Calculated properties

Cs2MgI2Cl2 (I4/mmm), -2.25% uniaxial strain along [100], other dimensions held / hybrid DFT (HSE06) / calculated minimum vertical band gap: 4.494 eV / energy relative to the unstrained structure: 1.718 meV/atom / uniaxial stress (tension positive): -0.668 GPa
orthorhombic AgCuFr₂Se₄Ti (C222) / HISS+SOC / wavenumber of the lowest-lying optical phonon at the Brillouin zone centre (negative if imaginary): 17.18 1/cm
Al(100)/InGaAs₂(100) [zincblende (110)] interface, coincidence cell 3 / r2SCAN+rVV10 / shortest distance across the interface: 2.56 Å / dipole potential step across the interface: -0.00180 eV
zirconium magnesium lanthanum oxynitride glass (Zr₀.₅₇Mg₀.₂₉La₀.₁₄O₀.₆₅₆N₀.₆₅₆) / r2SCAN+rVV10 (remark: a learned potential made the glass) / dens.: 5.09 g cm⁻³
trigonal Br₃ClGd₂H₂ (P3m1) / r2SCAN+rVV10 / Bader volume averaged over Gd sites: 15.7 Å3 / Bader volume averaged over H sites: 7.4 Å3 / Bader volume averaged over Br sites: 33.3 Å3 / Bader volume averaged over Cl sites: 29.3 Å3
triclinic C₁₈H₂₄N₆O₆S₂ (P1̄) / r2SCAN+rVV10 / effective mass of electrons at an angle of 6° to the crystallographic a axis: 5.2 mₑ / m_e* at 11° from b: 19 mₑ
orthorhombic CuGa₃Y₂ (Fmmm) / DFT (r2SCAN) / width of the photon-energy range with hyperbolic dispersion: 0.00 eV / mean imaginary dielectric constant ε₂ due to interband transitions at wavelengths of 800 to 2500 nm: 23
rhombohedral CuGe₄Ni (R3̄m) / HISS (remark: doubtful: it relaxed to a cell whose proportions differ from the given one's by over 8%) / calculated bandgap energy: 0.00 eV
hexagonal CoSc₆Sn₂ (P6̄2m) / DFT (r2SCAN) / Sc 3d projected DOS at the Fermi level (states/eV per Sc atom): 0.88 / Co 3d projected DOS at the Fermi level (states/eV per Co atom): 0.43 / Sn 5s projected DOS at the Fermi level (states/eV per Sn atom): 0.012 / Sn 5p projected DOS at the Fermi level (states/eV per Sn atom): 0.23
MgRh3Al2 (P-3m1) / DFT (r2SCAN) / Mg-site V_zz: 0.08 ×10²¹ V/m² / Mg quadrupolar asymmetry parameter η_Q: 0.00 / magnitude of the Mg quadrupole coupling constant: 0.406 MHz / highest Mg NQR frequency: 0.122 MHz
tetragonal As₃Pd₄Sr (P4/mmm) / DFT (r2SCAN) / Sr-site V_zz: -0.95 ×10²¹ V/m² / Sr quadrupolar asymmetry parameter η_Q: 0.00 / magnitude of the Sr quadrupole coupling constant: 7.01 MHz / highest Sr NQR frequency: 1.17 MHz
BeZn3SeTe3 (R3m) / DFT (r2SCAN) / wavenumber of the lowest-lying optical phonon at the Brillouin zone centre (negative if imaginary): 37.90 1/cm / ⟨ε_∞⟩: 7.275 / long-wavelength refractive index n_∞ averaged over polarisation directions: 2.697
SiO₂(110) [I4̄2d]/CsS(101) interface, coincidence cell 4 / r2SCAN+rVV10 / shortest distance across the interface: 2.13 Å
amorphous W50B40Ta10 / DFT (r2SCAN) (remark: a learned potential made the glass) / dens.: 15.4 g cm⁻³
orthorhombic AlCu (Cmcm) / DFT (r2SCAN) / mass per unit volume: 5.645 g cm⁻³ / average nearest-neighbour interatomic distance: 2.473 Å / unit-cell parameter a: 2.830 Å / b: 9.431 Å / unit-cell parameter c: 3.991 Å / ⟨d⟩ from the Al site to its 7 NNs: 2.579 Å [measured: AlCu (η, C2/m): density = 5.31 g/cm³]
In2AlF5 (I4mm) / r2SCAN+rVV10 / K/G: 6.35 / longitudinal wave speed c_L: 2.23 km s⁻¹ / shear sound velocity: 0.81 km s⁻¹ / average elastic wave velocity v_m: 0.92 km s⁻¹ / Θ_D: 103 K / κ_min: 0.30 W/m·K
BaCo2GeP (I4mm) / DFT (r2SCAN) / Ba 5d projected DOS at the Fermi level (states/eV per Ba atom): 0.33 / Co 3d projected DOS at the Fermi level (states/eV per Co atom): 0.53 / Ge 4s projected DOS at the Fermi level (states/eV per Ge atom): 0.026 / Ge 4p projected DOS at the Fermi level (states/eV per Ge atom): 0.26 / P 3p projected DOS at the Fermi level (states/eV per P atom): 0.22
rhombohedral AuS₂V (R3̄m), P = 15 GPa / rSCAN / density of states within about 0.2 eV of the Fermi energy: 0.385 states/eV per atom / average Fermi velocity: 4.104 10⁵ m/s
κ-Al₂O₃, conduction electrons / HSE06 with spin–orbit coupling / thermopower at room temperature for a doping level of 1e+18 cm⁻³: -370 μV/K / thermopower at room temperature for a doping level of 1e+19 cm⁻³: -182 μV/K / thermopower at room temperature for a doping level of 1e+20 cm⁻³: -54 μV/K
monoclinic CdPS₄Tl (P2₁/m) / r2SCAN+rVV10 / m_e* at 14° from c: 0.27 mₑ / electron effective mass m_e* along the b direction: 0.43 mₑ / electron effective mass at 14° from the normal to the bc plane: 0.70 mₑ
cubic MnNbTe(100) surface (F4̄3m), NSP calculation / r2SCAN+rVV10 / surface energy γ: 2.42 J m⁻²
Ba2GeO4 (P21/c) / DFT (r2SCAN) / shortest Ge–O distance: 1.75 Å / shortest Ba–O distance: 2.55 Å
monoclinic CF₄ (C2/c) / r2SCAN with spin–orbit coupling / spin splitting ΔE_VB: 0.00 meV / coefficient α of the SOC-induced valence-band spin splitting: 0.00 eV Å / conduction-band spin splitting Δ_c: 0.00 meV / conduction-band spin-splitting constant α: 0.00 eV Å
orthorhombic Ca₂Si, vacant Ca site, Wyckoff position 4c at (0.02, 0.25, 0.18), growth conditions giving the defect its lowest formation energy / r2SCAN with HSE06 band edges / defect formation energy of the +2 charge state for E_F at the valence band edge: 2.77 eV / defect formation energy of the 0 charge state for E_F at the valence band edge: 2.25 eV / defect formation energy of the -1 charge state for E_F at the valence band edge: 2.26 eV / defect formation energy of the -2 charge state for E_F at the valence band edge: 2.31 eV
Dy₂Sr₂O₅ on a GaN substrate / r2SCAN with hybrid band edges (remark: a learned potential made the glass; this method failed a lab check: barrier for electrons; 4f levels left out) / CBO (Dy₂Sr₂O₅ minus GaN): 1.141 eV
hexagonal CuKSe (P6₃/mmc) / DFT (r2SCAN) / E_above_hull: 13 meV/atom / cohesive energy per atom: 3.23 eV atom⁻¹ / mass per unit volume: 4.18 g cm⁻³
hexagonal Au₄CaMg (P6/mmm) / DFT (r2SCAN) / electronic density of states at the Fermi level N(E_F): 0.32 per eV per atom
HoPdAs (Pnma) / DFT (r2SCAN) / C_abs/V of a small sphere in water (400–700 nm): 10 μm²/μm³ / C_abs/V of a small sphere in water (700–1350 nm): 2.7 μm²/μm³
monoclinic Ac₂BiRb₃S₆ (C2/m) / r2SCAN+rVV10 / formation energy from the elements: -1.76 eV atom⁻¹
cubic InZr₃ (Pm3̄n) / DFT (r2SCAN) / formation energy from the elements: -0.28 eV atom⁻¹
cubic C(110)/Ba₂BiSbO₆(101̄4) interface / r2SCAN+rVV10 / shortest distance across the interface: 1.37 Å
orthorhombic CoMo₂NiPt₃ (Imm2) / DFT (r2SCAN) (remark: the magnetic order is undecided) / maximum magnetic moment on an individual atom: 2.17 μ_B / magnetization: 0.36 T / spin polarization ratio at the Fermi energy (absolute value): 26 % / min(E_non-FM) − E_FM: 8 meV per magnetic atom